First-principles data

CrSCl, sheet by HSE06 → largest on-site spin moment 2.991 μB